Computed values

## Al1 Mg1 Ni2 (P4/mmm, tetragonal), uniaxial ε_[110] = +2.25%, ε⊥ = 0
AM05 results
lowest optical phonon at the zone centre (negative if imaginary): 161.6 cm⁻¹

## Ag1 Bi2 La1 (P4/nmm, tetragonal)
GGA-PBEsol results
formation energy: -0.63 eV/atom

## Al1 In4 N5 (Imm2, orthorhombic)
SevenNet-l3i5 (machine-learned potential) results
volume: 14.9 Å³/atom

## Al4 As1 P3 (Pmm2, orthorhombic)
r²SCAN results
electron effective mass: 0.31 m_e

## Nb2Ni3Si (R-3m)
r²SCAN results
Curie temperature: 395 K
mean field temperature: 499 K
Curie Weiss temperature: 489 K
magnon bandwidth: 671 meV

## Au3 Br1 Cl2 Cs6 (C2/m, monoclinic)
r2SCAN+rVV10 results
quadrupole coupling size (Cl): 0.232 MHz
highest NQR line (Cl): 0.119 MHz

## H2 I1 Rb1 S1 (Pmma, orthorhombic)
r2SCAN+rVV10 results
field gradient Vzz (Rb): 3.85 ×10²¹ V/m²
field gradient's asymmetry (Rb): 0.10
quadrupole coupling size (Rb): 12.4 MHz
highest NQR line (Rb): 6.22 MHz
field gradient Vzz (H): 1.91 ×10²¹ V/m²
field gradient's asymmetry (H): 0.15

## Cu1 Si1 V2 (P4/mmm, tetragonal), in the unit cell of V2CuAl
revTPSS results
remark: doubtful
mean Fermi velocity: 3.743 10⁵ m/s

## Ba2 Cu3 Er1 O6 (P4/mmm, tetragonal)
HSE results
remark: 4f levels left out
calculated least direct gap: 3.07 eV

## Al1 As3 In4 P2 (R3m, rhombohedral)
DFT-LDA results
formation energy: -0.26 eV/atom

## O9 Si4 Sr1 (C2, monoclinic)
MACE-MPA-0 (machine-learned potential) results
bulk modulus: 146 GPa

## Cu3 N3 Ti4 Zr2 (C2/c, monoclinic)
r²SCAN results
states at the Fermi level: 0.62 per eV per atom

## Cl4 Cs2 Fe1 (I4/mmm, tetragonal)
r2SCAN+U+rVV10 results
gap slope with pressure: -14.7 meV/GPa
calculated gap slope with log volume: 0.34 eV
log moment slope with log volume: 0.05
hydrostatic bulk modulus: 23.2 GPa

## Ba2 In1 Se5 Te1 (Cmc21, orthorhombic)
r2SCAN+rVV10 results
band centre from the Fermi level (filled shells, Te 5s): -11.90 eV
electrons per atom (filled shells, Te 5p): 3.5
electrons per atom (filled shells, Se 4p): 4.9
band centre from the Fermi level (filled shells, Se 4p): -2.71 eV

## Ag1 Ge4 La2 Pt3 (P-4m2, tetragonal)
r²SCAN results
unscreened plasma energy of free electrons: 4.64 eV
least unscreened plasma energy over polarisations: 3.42 eV
lowest plasmon: 13.35 eV
plasmonic quality −ε1/ε2 at 633 nm: 0.07
sunlight absorbed by an opaque piece: 44 %
daylight through a 10 nm film: 35 %

## Ba1 Cs3 F9 Pb2 (P-3m1, trigonal)
r²SCAN results
electrons per atom (filled shells, Pb 6p): 0.7
band centre from the valence band top (filled shells, Pb 6p): -4.03 eV
electrons per atom (filled shells, F 2p): 5.7
band centre from the valence band top (filled shells, F 2p): -3.25 eV

## Al5 Mn1 Ru4 (P4/mmm, tetragonal)
r²SCAN results
field gradient Vzz (Mn): -1.96 ×10²¹ V/m²
field gradient's asymmetry (Mn): 0.00
quadrupole coupling size (Mn): 15.6 MHz
highest NQR line (Mn): 4.69 MHz

## Au1 P1 Se3 Sn1 (P-1, triclinic)
r2SCAN+rVV10 results
exfoliation energy: 17.6 meV/Å²
exfoliation energy: 61 meV/atom
exfoliation energy from a better stacking: 21.2 meV/Å²

## Ba2 O1 Te1 (P4/nmm, tetragonal), point defect V_Te
r2SCAN+rVV10 with HSE06 band edges results
transition level above valence band (+2/+1): 1.45 eV
transition level below conduction band (+2/+1): 1.15 eV
transition level above valence band (+1/0): 2.46 eV
transition level below conduction band (+1/0): 0.14 eV

## BaCaSb (P4/nmm)
GGA-PBEsol results
formation energy: -0.87 eV/atom

## In2 Ni1 Y5 (Pbam, orthorhombic)
r²SCAN results
quadrupole coupling size (In): 229 MHz
highest NQR line (In): 38.2 MHz

## Na3 Sc1 Te6 U2 (C2/m, monoclinic)
r2SCAN+rVV10 results
energy above hull: 10 meV/atom
cohesive energy: 4.12 eV/atom
density: 5.96 g/cm³
formation energy with spin-orbit coupling: -1.206 eV/atom

## rocksalt-derived Mg2NbN3 (C2/m, monoclinic)
r2SCAN+D3(BJ)-ATM results
volume: 10.3 Å³/atom

## Bi2 F11 Y1 (Ibam, orthorhombic)
r²SCAN results
plasma frequency: 0.76 eV
rms Fermi velocity: 2.52 ×10⁵ m/s
resistivity times mean free path: 221 ×10⁻¹⁶ Ω m²
lowest plasma frequency: 0.19 eV
highest plasma frequency: 1.22 eV
resistivity times mean free path along best axis: 91.5 ×10⁻¹⁶ Ω m²

## Au6 Pt1 Zn1 (I4/mmm, tetragonal)
r²SCAN results
unscreened plasma energy of free electrons: 6.90 eV
least unscreened plasma energy over polarisations: 6.79 eV
plasmonic quality −ε1/ε2 at 633 nm: 0.50
sunlight absorbed by an opaque piece: 30 %
daylight through a 10 nm film: 32 %
width of hyperbolic range: 0.00 eV

## As2 Br1 Gd5 O10 (C2/m, monoclinic)
r²SCAN results
electron mass (along b): 1.6 m_e
electron mass (at 15° from the normal to the ab plane): 1.9 m_e
electron mass (at 15° from a): 7.9 m_e

## A15 Ta3Au
MACE-MPA-0 (machine-learned potential) results
formation energy: -0.04 eV/atom

## As1 K2 Na1 (P63/mmc, hexagonal)
r2SCAN+rVV10 results
electron mass (in the ab plane): 0.16 m_e
electron mass (along c): 0.18 m_e

## Hg1 Li1 O1 (C2/m, monoclinic)
r2SCAN + spin-orbit coupling results
valence spin splitting: 0.00 meV
valence spin splitting coefficient α: 0.00 eV Å
conduction spin splitting: 0.00 meV
conduction spin splitting coefficient α: 0.00 eV Å

## Ca1 F1 Se2 Sn1 (P4/nmm, tetragonal)
r2SCAN+rVV10 results
states at Fermi level with spin-orbit coupling: 0.12 per eV per atom

## Ni(VO)2(PO4)2·4H2O (I4/m, tetragonal)
r2SCAN+U results
mean Bader charge (Ni): 1.44 e
mean Bader charge (V): 2.18 e
mean Bader charge (H): 0.64 e
mean Bader charge (P): 3.89 e
mean Bader charge (O): -1.33 e

## InGa2N3 (Cmc21), self-trapped electron
r²SCAN results
remark: no self-trapped carrier was found
trapping energy: 0.00 eV